First-principles data

Task: estimate the GGA-PBEsol result for GaB4N4P (space group R3m).
Answer: unit cell volume (hexagonal axes, 30 atoms) 240.7 Å³ and volume per atom 8.024 Å³

Q: What does r²SCAN give for hexagonal AgZr<sub>2</sub>B<sub>2</sub> (space group P6<sub>3</sub>/mmc)?
A: The conventional cell volume (Z = 2) is 145.7 Å³.

Task: estimate the r²SCAN result for TiGeAs (space group P4/nmm).
Answer: unit-cell volume 99.48 Å³ and number of formula units Z 2

Q: What does GGA-PBEsol give for orthorhombic PbZnS<sub>2</sub> (space group Pmmn)?
A: The unit-cell volume (8 atoms) is 166.3 Å³.

Task: estimate the RPBE result for beta-quartz GeO<sub>2</sub>.
Answer: unit cell volume 156.7 Å³ and number of atoms in the cell 9

Task: estimate the r²SCAN result for orthorhombic BaGeO<sub>3</sub>.
Answer: cell volume V 341.4 Å³, number of formula units Z 4 and volume per atom 17.07 Å³

Q: What does EAM (force field) give for rhombohedral CuCo<sub>3</sub>Mo<sub>3</sub> (space group R3m)?
A: The unit cell volume (hexagonal axes, Z = 3) is 291.7 Å³.

Task: estimate the r2SCAN+U result for monoclinic NiMgLa<sub>2</sub>O<sub>6</sub> (space group C2/m).
Answer: conventional cell volume (20 atoms) 228.0 Å³